DFT results

When ordered Ga0.5Al0.5PS4 [P222, #16] is calculated with r2SCAN+rVV10, the electron density of states mass is 5.1 m_e, the effective density of conduction states at 300 K is 2.9e+20 per cm³, the distance to the next conduction band is 0.06 eV, the hole mass is 2.1 m_e, the hole density of states mass is 2.1 m_e and the effective density of valence states at 300 K is 7.5e+19 per cm³.